Crystal; Space group; Theory; Result
NbPd₇Pt₄; P1̄; r2SCAN; "energy above the ground-state hull 38 meV atom⁻¹; energy of cohesion 5.06 eV per atom; electronic density of states at the Fermi level N(E_F) 0.96 per eV per atom; band-structure Sommerfeld coefficient γ_band 27.1 mJ/(mol K²); crystal density 14.76 g/cc; heat of formation with spin-orbit effects included -0.240 eV per atom"
Tb5S7; C2/m; r2SCAN; "energy above the ground-state hull 0.0 meV atom⁻¹; electronic density of states at the Fermi level N(E_F) 0.11 per eV per atom; band-structure Sommerfeld coefficient γ_band 3.1 mJ/(mol K²); crystal density 6.10 g/cc"
VPd8In2; C2/m; r2SCAN; "energy above the ground-state hull 67 meV atom⁻¹; energy of cohesion 4.23 eV per atom; electronic density of states at the Fermi level N(E_F) 0.48 per eV per atom; band-structure Sommerfeld coefficient γ_band 12.5 mJ/(mol K²); crystal density 10.89 g/cc"
Mn5Ge2; Ibam; r2SCAN; "energy above the ground-state hull 0.0 meV atom⁻¹; energy of cohesion 3.58 eV per atom; electronic density of states at the Fermi level N(E_F) 0.62 per eV per atom; band-structure Sommerfeld coefficient γ_band 10.29 mJ/(mol K²); crystal density 6.84 g/cc"
SrRuGa; P4/nmm; r2SCAN; "energy above the ground-state hull 14 meV atom⁻¹; energy of cohesion 3.96 eV per atom; electronic density of states at the Fermi level N(E_F) 0.54 per eV per atom; band-structure Sommerfeld coefficient γ_band 3.81 mJ/(mol K²); crystal density 6.02 g/cc"
RhPdCu₆; P4/mmm; r2SCAN; "energy above the ground-state hull 26 meV atom⁻¹; energy of cohesion 4.14 eV per atom; electronic density of states at the Fermi level N(E_F) 0.61 per eV per atom; band-structure Sommerfeld coefficient γ_band 11.44 mJ/(mol K²); crystal density 9.99 g/cc"
Pt₃Ag₃Au; P6₃/m; r2SCAN; "energy above the ground-state hull 68 meV atom⁻¹; energy of cohesion 4.16 eV per atom; electronic density of states at the Fermi level N(E_F) 0.42 per eV per atom; band-structure Sommerfeld coefficient γ_band 6.93 mJ/(mol K²); crystal density 16.05 g/cc; heat of formation with spin-orbit effects included 0.005 eV per atom"
InGaSn2; P4/mmm; r2SCAN; "energy above the ground-state hull 161 meV atom⁻¹; energy of cohesion 2.78 eV per atom; electronic density of states at the Fermi level N(E_F) 0.40 per eV per atom; band-structure Sommerfeld coefficient γ_band 3.76 mJ/(mol K²); crystal density 7.06 g/cc; heat of formation with spin-orbit effects included 0.164 eV per atom"
Mg₃RuPd₂Sn₃; P6̄2m; r2SCAN; "energy above the ground-state hull 8 meV atom⁻¹; energy of cohesion 3.70 eV per atom; electronic density of states at the Fermi level N(E_F) 0.38 per eV per atom; band-structure Sommerfeld coefficient γ_band 8.19 mJ/(mol K²); crystal density 7.39 g/cc; heat of formation with spin-orbit effects included -0.428 eV per atom"
Mn3Zn22; C2/m; r2SCAN; "energy above the ground-state hull 21 meV atom⁻¹; energy of cohesion 1.71 eV per atom; electronic density of states at the Fermi level N(E_F) 0.25 per eV per atom; band-structure Sommerfeld coefficient γ_band 14.8 mJ/(mol K²); crystal density 7.37 g/cc"
Rb₃AgCu₂Cl₈; P3̄m1; r2SCAN+rVV10; "energy above the ground-state hull 53 meV atom⁻¹; energy of cohesion 3.15 eV per atom; electronic density of states at the Fermi level N(E_F) 0.42 per eV per atom; band-structure Sommerfeld coefficient γ_band 14.0 mJ/(mol K²); crystal density 3.38 g/cc"
Cs₂Pa₂USe₆; C2/m; r2SCAN+rVV10; "energy above the ground-state hull 28 meV atom⁻¹; energy of cohesion 5.01 eV per atom; electronic density of states at the Fermi level N(E_F) 0.27 per eV per atom; band-structure Sommerfeld coefficient γ_band 6.9 mJ/(mol K²); crystal density 6.05 g/cc; heat of formation with spin-orbit effects included -1.594 eV per atom"